Values from experiment

composition	conventional cell volume (experimental) [Å³]
Zr2Al (C7, P63/mmc, Z = 2)	122